Within PBEsol+DMFT, Pt₂Ni (P-3m1) is found to have an electronic heat capacity coefficient γ of 19.086 mJ/(mol K²).
TiMoSe₄ (P-6m2) was studied in PBEsol+DMFT, where its electronic heat capacity coefficient γ equals 2.484 mJ/(mol K²).
Ti2SnSe6 (P-31m) (at 1 GPa) was studied in PBEsol+DMFT, where its electronic heat capacity coefficient γ equals 4.995 mJ/(mol K²).
Within PBEsol+DMFT, D022 VPt₃ is found to have an electronic heat capacity coefficient γ of 17.040 mJ/(mol K²).
Co₃Si (P6₃/mmc) (-3% [1-100] uniaxial strain) was studied in PBEsol+DMFT, where its electronic heat capacity coefficient γ equals 18.924 mJ/(mol K²).
Within PBEsol+DMFT, Ta₂FeIr₃ (Cmmm) (using the V₂FeIr₃ cell parameters) is found to have an electronic heat capacity coefficient γ of 8.934 mJ/(mol K²).
Within PBEsol+DMFT, ZrTaNb₉ (Cm) is found to have an electronic heat capacity coefficient γ of 47.05 mJ/(mol K²).
Within PBEsol+DMFT, Ti₅Ga₃ (I4/mcm) is found to have an electronic heat capacity coefficient γ of 36.856 mJ/(mol K²).
Within PBEsol+DMFT, Zr₅TiO₈ (Cmmm) is found to have an electronic heat capacity coefficient γ of 10.44 mJ/(mol K²).
The (110) facet of Rh₃CoGa₄ (P4/mmm) (6.3-Å-thick slab) was studied in PBEsol+DMFT, where its electronic heat capacity coefficient γ equals 18.688 mJ/(mol K²).
Cr₆Rh₅Pt (Immm) was studied in PBEsol+DMFT, where its electronic heat capacity coefficient γ equals 46.01 mJ/(mol K²).
Within PBEsol+DMFT, HfW₂TiO₈ (Cmmm) (using the HfZr₂TiO₈ cell parameters) is found to have an electronic heat capacity coefficient γ of 15.95 mJ/(mol K²).